Calculations on GaGeO3 in P-31m, No. 162 with r²SCAN yield a vibrational free energy (50 K) of 73 meV/atom, a vibrational free energy (100 K) of 72 meV/atom, a vibrational free energy (200 K) of 65 meV/atom, a vibrational free energy (298 K) of 51 meV/atom, a vibrational free energy (600 K) of -26 meV/atom and a vibrational free energy (1000 K) of -183 meV/atom.
Calculations on electrons in the conduction band of antifluorite dipotassium hexabromoplatinate with HSE06+SOC yield a highest power factor over relaxation time (300 K) of 8.0 ×10¹⁰ W/(m K² s), a highest power factor over relaxation time (600 K) of 21 ×10¹⁰ W/(m K² s) and a highest power factor over relaxation time (900 K) of 34 ×10¹⁰ W/(m K² s).
With r²SCAN, we obtain for AcPdSi3 in I4mm, No. 107 a plasma frequency of 4.96 eV, a rms Fermi velocity of 8.89 ×10⁵ m/s, a resistivity times mean free path of 18.5 ×10⁻¹⁶ Ω m², a lowest plasma frequency of 2.67 eV, a highest plasma frequency of 5.78 eV and a resistivity times mean free path along best axis of 14.1 ×10⁻¹⁶ Ω m².
Calculations on Au2BiNi3 in P-6m2, No. 187 with HSE yield a density of states within about 0.2 eV of the Fermi level of 0.487 states/eV per atom.
Calculations on RbRhS2 in R3m, No. 160 with HSE yield a calculated smallest direct gap of 2.426 eV.
With r²SCAN, we obtain for CdHgS4Zn2 in R3m, No. 160 (-4.5% uniaxial strain along [11-20]) a lowest optical phonon at the zone centre (negative if imaginary) of 22.65 cm⁻¹.
With r²SCAN+rVV10, we obtain for CeRbTe3Zn in Cmcm, No. 63 a calculated least direct gap of 1.05 eV and a calculated band gap with spin-orbit coupling of 1.00 eV.
With r²SCAN, we obtain for BPdPt in Pmn21, No. 31 a bulk modulus of 209 GPa.
Calculations on the (100) surface of Pd2Au8Al in C2/m (20.7 Å film) with HSE yield a density of states within about 0.2 eV of the Fermi level of 0.300 states/eV per atom.
Calculations on In3S6Y in P21/m, No. 11 with r²SCAN yield a bulk over shear modulus of 2.29, a longitudinal sound speed of 4.84 km/s, a transverse sound speed of 2.54 km/s, a mean sound speed of 2.85 km/s, a Debye temperature of 304 K and a minimum lattice thermal conductivity of 0.71 W/(m K).
With r²SCAN+U, we obtain for BaO7Si2V in Cmcm, No. 63 (at 300 K) a cubic forces at classical thermal displacements percent of harmonic of 14, a four phonon percent of heat carrying phonons scattering of 11 and a tunnelling percent of conductivity of 6.
With optB88-vdW, we obtain for Pt2Se3 in R-3m, No. 166 (-3% biaxial strain in the (0001) plane) a density of states within about 0.2 eV of the Fermi level of 0.248 states/eV per atom.
Calculations on CrF6Sb in R-3, No. 148 (on the lattice of MoSbF6) with GGA-PBEsol (remark: without LO-TO splitting) yield a highest zone-center phonon of 558 cm⁻¹.
Calculations on PtSeTe/WSi2N4 bilayer with r²SCAN+rVV10 yield a binding energy of 16.6 meV/Å², a spacing of 3.60 Å and an interface dipole of 0.184 eV.
Calculations on C3H6BrLiN2 in P21/c, No. 14 with r²SCAN+rVV10 shifted to the HSE06 gap yield a refractive index at 589 nm (at 21° from c) of 1.56, a refractive index at 589 nm (at 30° from a) of 1.60 and a refractive index at 589 nm (along b) of 1.72.
Calculations on Cu6TaTe8V in P-4m2, No. 115 (+2% biaxial strain in the (110) plane) with r²SCAN yield a volume of 26.9 Å³ per atom.